DFT results

rev-vdW-DF2 predicts that Al3 In3 N1 Sb5 (space group P3m1) has a cell volume V (Z = 1) of 360.2 Å³. r2SCAN meta-GGA gives Sc3SiS2 (space group Immm) a cell volume V (Z = 2) of 224.4 Å³ and a volume per atom of 18.70 Å³. r2SCAN+U gives Ca1 Fe4 O12 V2 (space group R3m) a cell volume V (hexagonal axes, 57 atoms) of 705.7 Å³. rev-vdW-DF2 predicts that Cd1 Ge1 In2 Se4 (space group I-42m) has a cell volume V (Z = 2) of 436.5 Å³. MACE-MPA-0 (machine-learned potential) gives ordered Hf0.6Ti0.4C (space group Immm) a cell volume V of 234.6 Å³ and a number of atoms in the cell of 20. DFT-LDA gives zinc-blende SiGe (space group F-43m) a cell volume V of 164.7 Å³ and a number of formula units Z of 4. PBEsol+D3(BJ) predicts that Cd1 S4 Zn3 (space group P-43m) has a cell volume V of 159.7 Å³, a number of formula units Z of 1 and a volume per atom of 19.97 Å³. r2SCAN+rVV10 predicts that delta-GaSe has a cell volume V of 392.8 Å³ and a number of atoms in the cell of 16. GGA-PBEsol gives As1 B4 P2 Sb1 (space group Pmm2) a cell volume V of 107.9 Å³, a number of formula units Z of 1 and a volume per atom of 13.49 Å³. r2SCAN meta-GGA predicts that B1 Pd1 Ti1 (space group P-3m1) has a cell volume V of 72.85 Å³ and a number of atoms in the cell of 6. r2SCAN meta-GGA predicts that Ru3 S8 (space group R-3) has a cell volume V (hexagonal axes, Z = 3) of 548.5 Å³. DFT-LDA predicts that In1 Se2 Tl1 (space group I4/mcm) has a cell volume V (16 atoms) of 412.7 Å³. MACE-MPA-0 (machine-learned potential) gives Al4 Ni2 Ru1 (space group R3m) a cell volume V (hexagonal axes) of 289.4 Å³ and a number of formula units Z of 3. rVV10 gives NbMoSSe3 (space group Pmm2) a cell volume V (Z = 2) of 257.2 Å³. HSE06 hybrid DFT predicts that Ca1 F7 Ta1 (space group Imma) has a cell volume V (Z = 4) of 816.5 Å³ and a volume per atom of 22.68 Å³. GGA-PBEsol gives Au1 Cu4 In3 Sn4 (space group I-42m) a cell volume V of 489.7 Å³ and a number of atoms in the cell of 24.